Simulation summary

Within r2SCAN meta-GGA, BaCoGaN2 [P1] is found to have a formation enthalpy of -0.51 eV/atom.
Within DFT (PBEsol), Pd5Ru [Cmmm] is found to have a formation enthalpy of 0.11 eV/atom.
Within DFT (PBEsol), Na2AcLuS4 [P2/m] is found to have a formation enthalpy of -1.81 eV/atom.
Within r2SCAN meta-GGA, ScAl3B8 [P6/mmm] is found to have a formation enthalpy of -0.25 eV/atom.
Within r2SCAN meta-GGA, Pt5AlSb [P4/mmm] is found to have a formation enthalpy of -0.57 eV/atom.
CaAu2In4 [Cmmm] was studied in r2SCAN meta-GGA, where its formation enthalpy equals -0.38 eV/atom.
CaAgCuCl4 [P21/c] was studied in r2SCAN meta-GGA, where its formation enthalpy equals -1.49 eV/atom.
C15 TaV2 [Fd-3m] was studied in r2SCAN meta-GGA, where its formation enthalpy equals -0.12 eV/atom.
Within PET-OMat-S (machine-learned potential), NbW3S7Te [P3m1] (remark: doubtful: it includes the strain energy of another functional's geometry) is found to have a formation enthalpy of -0.73 eV/atom.
Within HSE06 hybrid DFT, Ti7Sn16TeO48 [Cmmm] is found to have a formation enthalpy of -2.04 eV/atom.
CuAs [P63/mmc] was studied in r2SCAN meta-GGA, where its formation enthalpy equals 0.06 eV/atom.
In3GaAs3P [Cm] was studied in DFT (PBEsol), where its formation enthalpy equals -0.22 eV/atom.
Within r2SCAN meta-GGA, Mg2Pt3In [Cmmm] is found to have a formation enthalpy of -0.81 eV/atom.
Na2Li2SrP2 [R-3m] was studied in DFT (PBEsol), where its formation enthalpy equals -0.69 eV/atom.
Within r²SCAN+rVV10, C15H15N3S [P-1] is found to have a formation enthalpy of -0.01 eV/atom.
gamma′-Ni3Ga was studied in r2SCAN meta-GGA, where its formation enthalpy equals -0.28 eV/atom.
Within r2SCAN meta-GGA, MnGa2S4 [I-42m] is found to have a formation enthalpy of -0.91 eV/atom.
BaPd2In4 [Pnma] was studied in r2SCAN meta-GGA, where its formation enthalpy equals -0.62 eV/atom.
Sr2CaTi3Pd6Sb6 [P-3m1] was studied in r2SCAN meta-GGA, where its formation enthalpy equals -0.82 eV/atom.
A chemically disordered alloy of Ge(Se0.375S0.625)2 [I-42d] was studied in r²SCAN+rVV10, where its formation enthalpy equals -0.36 eV/atom.
NaLi2CeCl6 [R3] was studied in r²SCAN+U, where its formation enthalpy equals -2.29 eV/atom.
LiMnV(PO4)2F2 [P1] was studied in r²SCAN+U, where its formation enthalpy equals -2.57 eV/atom.
Within r2SCAN meta-GGA, Co2N [Pnnm] is found to have a formation enthalpy of 0.19 eV/atom.
Sc5Ir [C2/m] was studied in DFT (PBEsol), where its formation enthalpy equals -0.35 eV/atom.
SbAsTe3 [C2/m] was studied in r²SCAN+rVV10, where its formation enthalpy equals -0.05 eV/atom.
ScWCr [Imma] was studied in r2SCAN meta-GGA, where its formation enthalpy equals 0.18 eV/atom.
KIn3 [Cmcm] was studied in r2SCAN meta-GGA, where its formation enthalpy equals -0.23 eV/atom.
Within r²SCAN+rVV10, Y3AlSe6 [Cmc21] is found to have a formation enthalpy of -1.89 eV/atom.
RbPbSbBr6 [P312] was studied in r²SCAN+rVV10, where its formation enthalpy equals -1.06 eV/atom.
Within r²SCAN+rVV10, KAgSe [P63/mmc] is found to have a formation enthalpy of -0.80 eV/atom.
LiLa2FeO6 [R-3] was studied in r²SCAN+U, where its formation enthalpy equals -2.76 eV/atom.
CaAl4O7 [C2/c] (single point on the r2SCAN geometry) was studied in RPA, where its formation enthalpy equals -3.39 eV/atom. When CaAl4O7 (C2/c) is measured, the formation enthalpy is -3992.8 kJ/mol (298 K).